Q: What does PET-OMAD-S+D3(BJ) (machine-learned potential) give for LiZrPdGa (F-43m, cubic) (remark: without LO-TO splitting)?
A: The highest optical phonon frequency at Γ is 410 cm-1.

Q: What does r2SCAN give for SrSmCuS3 (Pnma, orthorhombic) (remark: 4f levels left out)?
A: The hull distance is 0.0 meV per atom and the mass per unit volume is 4.88 g/cm3.

Task: estimate the r2SCAN result for ScHfGe2 (Amm2, orthorhombic).
Answer: elastic constant C11 208 GPa, elastic constant C12 100 GPa, elastic constant C13 29.9 GPa, elastic constant C22 197 GPa, elastic constant C23 55.0 GPa and elastic constant C33 266 GPa

Task: estimate the r2SCAN+rVV10 result for In2B2PAs3 (Cm, monoclinic) (+1.5% biaxial strain in the (010) plane).
Answer: calculated VBM–CBM gap 0.00 eV

Task: estimate the r2SCAN result for IrPd4Pt4 (I4/mmm, tetragonal).
Answer: closest Ir–Pt contact distance 2.75 Å, first-neighbor distance r(Pt–Pt) 2.75 Å and closest Pd–Pt contact distance 2.76 Å

Task: estimate the r2SCAN result for PaRuIn (C2/m, monoclinic).
Answer: DOS(EF) 0.60 per eV per atom

Q: What does r2SCAN give for MoNiCu (P-6m2, hexagonal)?
A: The E_f is 0.06 eV/atom.

Q: What does r2SCAN give for CuAu6Al3 (P2_1/m, monoclinic)?
A: The copper electric field gradient (Vzz) is 2.75 ×10²¹ V/m², the ηQ(Cu) is 0.64, the absolute value of the nuclear quadrupole coupling constant of copper is 14.6 MHz and the highest nuclear quadrupole resonance frequency of copper is 7.79 MHz.

Task: estimate the r2SCAN+rVV10 result for C8H6O6Pb (P-1, triclinic).
Answer: me* 4.10 m0

Q: What does HSE06 + spin-orbit coupling give for AlP/ZnS0.9375Se0.0625 on AlP(110)?
A: The VBO (AlP relative to ZnS0.9375Se0.0625) is 0.552 eV, the calculated bandgap of AlP is 2.250 eV and the calculated bandgap of ZnS0.9375Se0.0625 is 3.113 eV.

Task: estimate the r2SCAN result for scandium orthoaluminate (R3c, rhombohedral) (remark: doubtful).
Answer: me* 2.71 m0

Q: What does r2SCAN give for Ir3Cu5 (R-3m)?
A: The magnetic moment is 0.00 μB per atom.